Simulation summary

Q: What does r2SCAN+U+rVV10 give for alpha-cobalt diiodide?
A: The rms displacement along one axis at 0 K (Co) is 0.052 Å and the rms displacement along one axis at 0 K (I) is 0.044 Å.

Q: What does r2SCAN+U give for β-chromic arsenate?
A: The rms displacement along one axis at 0 K (Cr) is 0.037 Å, the rms displacement along one axis at 0 K (As) is 0.033 Å and the rms displacement along one axis at 0 K (O) is 0.054 Å.

Q: What does r2SCAN give for delafossite PdRhO2?
A: The rms displacement along one axis at 0 K (Pd) is 0.037 Å, the rms displacement along one axis at 0 K (Rh) is 0.028 Å and the rms displacement along one axis at 0 K (O) is 0.047 Å.

Task: estimate the r2SCAN+U result for CuMnTeO6 (P42nm).
Answer: rms displacement along one axis at 0 K (Cu) 0.037 Å, rms displacement along one axis at 0 K (Mn) 0.035 Å, rms displacement along one axis at 0 K (Te) 0.028 Å and rms displacement along one axis at 0 K (O) 0.054 Å

Q: What does r2SCAN+rVV10 give for K2LiTiAs2 (Ibam)?
A: The rms displacement along one axis at 0 K (K) is 0.063 Å, the rms displacement along one axis at 0 K (Li) is 0.093 Å, the rms displacement along one axis at 0 K (Ti) is 0.045 Å and the rms displacement along one axis at 0 K (As) is 0.046 Å.

Task: estimate the r2SCAN result for CsCl-type YbCd.
Answer: rms displacement along one axis at 0 K (Yb) 0.038 Å and rms displacement along one axis at 0 K (Cd) 0.046 Å

Task: estimate the r2SCAN result for SrGeIrO6 (P-31c).
Answer: rms displacement along one axis at 0 K (Sr) 0.041 Å, rms displacement along one axis at 0 K (Ge) 0.036 Å, rms displacement along one axis at 0 K (Ir) 0.027 Å and rms displacement along one axis at 0 K (O) 0.055 Å

Q: What does r2SCAN give for nickel digermanide (Cmce)?
A: The rms displacement along one axis at 0 K (Ni) is 0.044 Å and the rms displacement along one axis at 0 K (Ge) is 0.042 Å.

Task: estimate the r2SCAN result for iodosodalite (Na4Al3Si3O12I).
Answer: rms displacement along one axis at 0 K (Na) 0.071 Å, rms displacement along one axis at 0 K (Al) 0.045 Å, rms displacement along one axis at 0 K (Si) 0.042 Å, rms displacement along one axis at 0 K (O) 0.061 Å and rms displacement along one axis at 0 K (I) 0.055 Å

Task: estimate the r2SCAN result for MgTiRhGa (F-43m).
Answer: rms displacement along one axis at 0 K (Mg) 0.054 Å, rms displacement along one axis at 0 K (Ti) 0.042 Å, rms displacement along one axis at 0 K (Rh) 0.036 Å and rms displacement along one axis at 0 K (Ga) 0.041 Å

Q: What does r2SCAN give for NaBa2AgO4 (P4/mmm)?
A: The rms displacement along one axis at 0 K (Na) is 0.063 Å, the rms displacement along one axis at 0 K (Ag) is 0.034 Å, the rms displacement along one axis at 0 K (Ba) is 0.037 Å and the rms displacement along one axis at 0 K (O) is 0.062 Å.

Q: What does r2SCAN give for Zr2TaC2 (C2/c)?
A: The rms displacement along one axis at 0 K (Zr) is 0.033 Å, the rms displacement along one axis at 0 K (Ta) is 0.026 Å and the rms displacement along one axis at 0 K (C) is 0.051 Å.

Task: estimate the r2SCAN result for 2H-elemental silicon.
Answer: rms displacement along one axis at 0 K (Si) 0.048 Å

Task: estimate the r2SCAN+rVV10 result for HgZnTe2 (Pmn21).
Answer: rms displacement along one axis at 0 K (Hg) 0.049 Å, rms displacement along one axis at 0 K (Zn) 0.052 Å and rms displacement along one axis at 0 K (Te) 0.042 Å

Q: What does r2SCAN give for Li2RuF6 (P42/mnm)?
A: The rms displacement along one axis at 0 K (Li) is 0.089 Å, the rms displacement along one axis at 0 K (Ru) is 0.034 Å and the rms displacement along one axis at 0 K (F) is 0.063 Å.

Task: estimate the r2SCAN result for FeB-type HfB (Pnma).
Answer: rms displacement along one axis at 0 K (Hf) 0.026 Å and rms displacement along one axis at 0 K (B) 0.056 Å